| crystal | space group | functional | result |
|---|---|---|---|
| Ti6AlGaC | F-43m | SevenNet-l3i5 (machine-learned potential) | volume of the unit cell 560.8 Å³; number of formula units Z 4 |
| orthorhombic InAl₂N₃ (indium aluminum nitride) | Pmn2₁ | r2SCAN | volume of the unit cell (Z = 2) 143.2 Å³ |
| monoclinic FeZr₃I₃ (iron zirconium iodide) | P2₁/m | r²SCAN+rVV10 | volume of the unit cell 382.9 Å³; number of atoms in the cell 14 |
| Sr3BiN | P63/mmc | r2SCAN | volume of the unit cell 867.9 Å³; number of atoms in the cell 30; volume per atom 28.93 Å³ |